Simulation summary

Formula & Symmetry & Method & Result \\
\hline
TaRu3Al2 & P4/mmm & r2SCAN & unit cell volume (Z = 1) 85.01 Å³ \\
Al1 Co1 Cu1 Nb1 & F$\bar{4}$3m, cubic & LDA & unit cell volume 204.7 Å³; number of atoms in the cell 16 \\
RbLu7Ga6Si2O24 & C2 & r²SCANh & unit cell volume 1081 Å³; number of formula units Z 2 \\
ordered Cs₁.₅Na₀.₅LaRuO₆ & P-4m2, no. 115 & PBEsol & unit cell volume (20 atoms) 311.9 Å³ \\
Cd4 Mg1 S2 Se3 & C2, monoclinic & r2SCAN & unit cell volume 536.6 Å³; number of formula units Z 2 \\
Ba2 S4 Th1 & Pbam, orthorhombic & r²SCAN+rVV10 & unit cell volume (14 atoms) 425.0 Å³; volume per atom 30.36 Å³ \\
Au3 Cu5 & Cmmm, orthorhombic & MACE-MPA-0 (machine-learned potential) & unit cell volume 230.5 Å³; number of formula units Z 2 \\
B6O & Cmcm & r2SCAN & unit cell volume (Z = 8) 409.4 Å³ \\
Cd1 Hg2 Se2 Te3 Zn2 & P1, triclinic & LDA & unit cell volume 560.5 Å³; number of formula units Z 2 \\
Cu1 Ga4 In1 S8 & P$\bar{4}$2m, tetragonal & PET-OMAD-S (machine-learned potential) & unit cell volume 290.8 Å³; number of formula units Z 1 \\
I2 La2 Os1 & P$\bar{3}$m1, trigonal & r²SCAN+rVV10 & unit cell volume (Z = 1) 173.3 Å³ \\
awaruite (Ni$_{3}$Fe) & - & PBE & unit cell volume (4 atoms) 44.41 Å³ \\
lithium orthosilicate & P$\bar{1}$, triclinic & rigid-ion Morse (force field) & unit cell volume (Z = 2) 170.8 Å³ \\
VWB2 & Imm2 & r2SCAN & unit cell volume (8 atoms) 84.04 Å³ \\
Cu6 Ga4 La1 & P$\bar{6}$m2, hexagonal & r2SCAN & unit cell volume 167.9 Å³; number of formula units Z 1 \\
gamma-iron orthosilicate & Fd$\bar{3}$m, cubic & r²SCAN+U & unit cell volume 561.7 Å³; number of atoms in the cell 56 \\